First-principles data

tetragonal Hf5Mn4In (P4/mmm, #123) by r2SCAN meta-GGA => plasma frequency ω_p 3.18 eV, Fermi velocity v_F (rms) 3.27 ×10⁵ m/s, ρλ 17.2 ×10⁻¹⁶ Ω m², smallest principal plasma frequency 0.73 eV, ω_p,max 3.86 eV, ρ_0λ along the best axis 11.8 ×10⁻¹⁶ Ω m²
cubic Ba3RhBi (Pm-3m, #221) by r2SCAN+rVV10 => imaginary dielectric function ε_2 (interband only) at 0.5 eV 12, imaginary dielectric function ε_2 (interband only) at 0.75 eV 12, imaginary dielectric function ε_2 (interband only) at 1 eV 12, imaginary dielectric function ε_2 (interband only) at 1.25 eV 14, imaginary dielectric function ε_2 (interband only) at 1.5 eV 19, imaginary dielectric function ε_2 (interband only) at 2 eV 13
orthorhombic LiMoO2(PO4) (Pbcn, #60) by r2SCAN meta-GGA => m_h* (∥ c) 1.9 m_e, hole mass along the b-axis 4.5 m_e, hole effective mass along a 31 m_e
rhombohedral Rb4YNp3Se8 (R-3m, #166) by r2SCAN+rVV10 => volume per atom 31.6 A^3/atom
monoclinic Ca3Fe2TiO8 (P21, #4) by r2SCAN+U and HSE06 => frequency of the strongest IR mode 625 cm-1, IR intensity of the most intense mode 1625 km/mol, IR intensity summed over all modes 16107 km/mol, highest polar longitudinal optical phonon frequency 798 cm-1
monoclinic Ba2PtCu (P21/m, #11) by r2SCAN meta-GGA => shortest Pt–Cu distance 2.64 Å, shortest Ba–Cu distance 3.20 Å
(100)-oriented CuAl2-type FeGe2 surface, terminated by Ge over Fe by r2SCAN meta-GGA => sphere-integrated magnetisation of the outermost iron atoms 1.98 Bohr magnetons
rhombohedral ordered Cd0.2Zn0.8Se0.2Te0.8 (R3m, #160), biaxial ε_∥ = +2.4%, (10-10) plane by TASK => calculated minimum direct band gap 1.363 eV
cubic LiScPtAl (F-43m, #216) by r2SCAN meta-GGA => N_3d(E_F) of Sc in states/(eV·Sc atom) 1.36, N_5d(E_F) of Pt in states/(eV·Pt atom) 0.27, N_3p(E_F) of Al in states/(eV·Al atom) 0.91
blue vitriol (CuSO4·5H2O) by r2SCAN+D3 => site-resolved spin magnetic moment of Cu 0.77 Bohr magnetons
orthorhombic MgIrSi (Pnma, #62) by r2SCAN meta-GGA => absorption cross section per unit volume of a small sphere in water from 400 to 700 nm 16 μm²/μm³, absorption cross section per unit volume of a small sphere in water from 700 to 1350 nm 7.3 μm²/μm³
tetragonal MoNi (P4/mmm, #123), lattice fixed to that of MoIr by HSE06 hybrid DFT => calculated band gap E_g 0.00 eV
tetragonal Li2SrSiO4 (I-42m, #121) by DFT (PBEsol) => formation energy per atom -2.74 eV/atom
trigonal Hf3Mn8Ga (P3m1, #156) by r2SCAN meta-GGA => NN Mn–Mn separation 2.48 Å, shortest Mn–Ga distance 2.88 Å, shortest Hf–Mn distance 2.91 Å
LaAu4InAl2 (R-3m) by r2SCAN meta-GGA => mean Bader charge on lanthanum atoms 1.71 e, mean Bader charge on gold atoms -1.46 e, mean Bader charge on indium atoms 0.68 e, mean Bader charge on aluminum atoms 1.73 e
Na3DyCl6 (P21/c), Mg on Dy's site by DD-RSH-CAM (remark: 4f levels left out) => E(−1/+1) - E_VBM 2.37 eV, E_CBM - E(−1/+1) 6.51 eV
orthorhombic RhPdGe2 (Pmc21, #26) by r2SCAN meta-GGA => mean Bader charge on rhodium atoms -0.43 e, mean Bader charge on palladium atoms -0.37 e, mean Bader charge on germanium atoms 0.40 e
orthorhombic Ag2S (Cmcm, #63), hydrogen in an interstitial position (H_i) by the study of a defect in HSE06 (with r2SCAN's lattice and size correction) => E_C − E_D (HSE06) 0.57 eV, defect acceptor charge transition level (CTL) relative to E_V from the HSE06 hybrid functional 1.48 eV, HSE06 depth of the defect's deepest level from the nearer band edge 0.57 eV, HSE06 defect formation energy of interstitial hydrogen in the +1 charge state (Fermi level at the VBM, H2 gas reservoir) 0.48 eV
tetragonal YCo2RhB (P4/mmm, #123) by r2SCAN meta-GGA => shortest Co–B distance 2.01 Å, shortest Rh–B distance 2.07 Å, shortest Y–Rh distance 2.84 Å
monoclinic Ba2Pt2PbGe (P21, #4) by HSE06, intrinsic part, bands filled at 300 K => spin Hall conductivity (HSE06) 150 ħ/e S/cm, collinear spin Hall conductivity from HSE06 with spins parallel to the spin current 114 ħ/e S/cm
hexagonal EuCdPb (P63mc, #186) by r2SCAN meta-GGA (remark: metallic, and in good metals electrons carry most of the heat) => bulk-to-shear modulus ratio 1.49, speed of sound (longitudinal) 2.95 km/s, transverse acoustic velocity 1.76 km/s, average sound velocity 1.95 km/s, θ_D 188 K, minimum lattice thermal conductivity κ_min 0.38 W/(m K)
tetragonal Sr2Au2Bi (P4/mbm, #127), copper atom occupying a gold lattice site (CuAu), sublattice concentration 1/12 by HISS => DOS within ~0.4 eV of E_F 0.419 states/eV per atom
monoclinic ordered KAuI1.5Cl0.5 (Cm, #8) by DFT (PBEsol) => mean shortest distance from Cl to any other atom 2.282 Å, mean shortest distance from I to any other atom 2.528 Å
cubic NaSrAlH6 (F-43m, #216) by PET-MAD-S 1.6 (machine-learned potential) => lowest optical phonon frequency at Γ (imaginary shown as negative) -67.50 cm-1